[r²SCAN with HSE06 band edges] 4H-zinc sulphide, S-on-Zn antisite, 2b position, (x, y, z) = (1/3, 2/3, 0.25), growth chemical potentials giving the defect its lowest E_form: midgap formation energy = 2.39 eV
[r²SCAN+rVV10 with HSE06 band edges] alpha-germanium selenide, Ge-site Li, at the allowed chemical potentials that minimize its formation energy: midgap formation energy = 0.27 eV
[r²SCAN with HSE06 band edges] Sr4Ta2O9 in P63/m, interstitial H, in the growth that favours it most: midgap formation energy = 0.69 eV
[r²SCAN+rVV10 with HSE06 band edges] rock-salt BaTe in Fm-3m, interstitial Te, in the growth that favours it most: midgap formation energy = 1.69 eV
[r²SCAN with HSE06 band edges] Ga3Al2P3S3 in Pmm2, P-site O, at (0, 0.17, 0.24), Wyckoff 2g, synthesis conditions most conducive to this defect (remark: further charges may be stable): midgap formation energy = 2.95 eV
[r²SCAN+rVV10 with HSE06 band edges] LaYTe3 in Cmcm, La-site Zr, at the allowed chemical potentials that minimize its formation energy: midgap formation energy = 0.93 eV
[r²SCAN with HSE06 band edges] RhSbP in P21/c, P vacancy defect, at the allowed chemical potentials that minimize its formation energy: midgap formation energy = 1.80 eV
[r²SCAN with HSE06 band edges] Sn3O4 (tritin tetroxide) in P42/mbc, O-site N, Wyckoff position 8h (0.1, 0.62, 0), at the chemical potential limit most favourable to the defect (remark: further charges may be stable): midgap formation energy = 1.41 eV
[r²SCAN+rVV10 with HSE06 band edges] perovskite BaZrS3 in Pnma, K on Ba's site, in the growth that favours it most (remark: further charges may be stable): midgap formation energy = 0.58 eV
[r²SCAN+rVV10 with HSE06 band edges] tetradymite (Bi2Te2S) in R-3m, S on Te's site, in the growth that favours it most: midgap formation energy = 0.18 eV
[r²SCAN with HSE06 band edges] Mg2Pt3O8 in C2/m, O-site C, 4i site at (0.1, 0, 0.36), in equilibrium with the host's decomposition products (remark: further charges may be stable): midgap formation energy = 7.46 eV
[r²SCAN with HSE06 band edges] α-LiAlSi2O6, Si vacancy defect, at the allowed chemical potentials that minimize its formation energy (remark: further charges may be stable): midgap formation energy = 3.57 eV